First-principles data

DFT-r2SCAN predicts that K2CuSc5Ta2W6O32 in P2, #3 has a cell volume of 593.8 Å³ and a number of formula units Z of 1.
DFT-HSE06 gives ZrSc2Ti3Sn3 in Amm2, #38 a unit-cell volume (18 atoms) of 381.0 Å³.
DFT-r2SCAN predicts that Sr2NiPdS4 in C2/m, #12 has a unit cell volume of 361.1 Å³ and a number of formula units Z of 2.
rVV10 predicts that K2CdZnP2 in P-6m2, #187 has a cell volume V (6 atoms) of 160.0 Å³.
EAM (force field) gives B2 CoAl in Pm-3m a cell volume (2 atoms) of 26.15 Å³ and a volume per atom of 13.08 Å³.
Stillinger-Weber (force field) gives ordered Zn0.5Cd0.5Se in P-4m2, #115 a cell volume (4 atoms) of 100.4 Å³.
DFT-r2SCAN gives TiNb2Mo5 in Cm, #8 a cell volume V (16 atoms) of 259.1 Å³.
DFT-PBE gives VMoCo2B6 in Amm2, #38 a conventional cell volume of 162.6 Å³, a number of formula units Z of 2 and a volume per atom of 8.130 Å³.